Calculated properties

When Ag2F7Hf (C2/c) is calculated with r2SCAN with spin–orbit coupling, the m_orb(Ag) for M ∥ [1 0 −0.19] is 0.023 Bohr magnetons and the Ag orbital moment for magnetization along the b axis is 0.084 Bohr magnetons. We ran r2SCAN+U on CrH2O10P3 (P2_1/c) and found that its electron DOS mass mde is 12 m_0, its CB effective density of states at 300 K is 1e+21 cm⁻³, its energy separation to the next conduction band of the same spin is 0.00 eV, its exchange splitting between the conduction band minima of the two spin channels is 0.86 eV, its mh is 14 m_0 and its mh* (DOS) is 8.6 m_0. We ran PBEsol on MoAlO2 (R-3m) (at 4 GPa) and found that its mean atomic volume is 10.7 Å3/atom. When ordered In0.8Al0.2As0.2Sb0.8 (R3m) is calculated with HSE06, the calculated Eg (direct) is 0.167 eV. When AgGa2PdSr (I-4m2) is calculated with r2SCAN, the DOS at the Fermi level is 0.42 per eV per atom. When MgO3Sn2 (Pnma) is calculated with HSE06 with spin–orbit coupling, the S (undoped, 900 K) is -195 uV/K. When Cu3InMg2 (P6_3/mmc) is calculated with r2SCAN, the Mg-site Vzz is -0.26 ×10²¹ V/m², the asymmetry parameter of the electric field gradient at Mg is 0.00, the abs(CQ) for Mg is 1.25 MHz, the highest nuclear quadrupole resonance frequency of magnesium is 0.375 MHz, the Cu-site Vzz is -3.79 ×10²¹ V/m² and the asymmetry parameter of the electric field gradient at Cu is 0.36. We ran r2SCAN with spin–orbit coupling on AlKSb4 (Pnma) and found that its r2SCAN band gap with spin-orbit coupling is 0.46 eV. When iron palladium (100) (P4/mmm) on tellurium (10-10) (P3_121) is calculated with r2SCAN+rVV10 (remark: this method failed a lab check: work of separation), the work of separation is 2.07 J m⁻². We ran r2SCAN+rVV10 on Rh2Ta5 (I4/mmm) and found that its N(E) within ~0.2 eV of EF is 0.906 states/eV per atom. When Bi2O12Sr2Ti3Zn (C2) is calculated with r2SCAN, the shear modulus G is 50 GPa and the E is 130 GPa. When clinocervantite (O2Sb) (at a temperature of 300 K) is calculated with r2SCAN, the cubic-to-harmonic force ratio in percent at classical thermal displacements is 13, the four-phonon percentage of the total scattering rate of heat-carrying phonons is 5 and the percentage contribution of tunneling to thermal conductivity is 3. We ran DD-r2SCANH on B2Be2O5 (Cc) and found that its calculated bandgap energy is 10.66 eV. When CeK2Sc2Se6 (C2/m) is calculated with r2SCAN+rVV10 shifted to the HSE06 gap, the refractive index n (λ → ∞) is 2.41, the ε_inf is 5.82, the refractive index at a wavelength of 589 nm is 2.74, the birefringence Δn at long wavelengths is 0.304, the refractive-index anisotropy at 589 nm is 0.566 and the direct optical absorption onset E_onset at 1 μm⁻¹ is 2.35 eV. We ran HSE06 with spin-orbit coupling on AuLaSb2 (P4/nmm) and found that its signed inversion gap at the HSE06 level (positive if normal, negative if inverted) is -2.35 eV and its energy gap Eg from HSE06 with spin-orbit interaction is 0.00 eV. When As2MnTh (P-3m1) is calculated with r2SCAN, the formation energy is -0.88 eV per atom.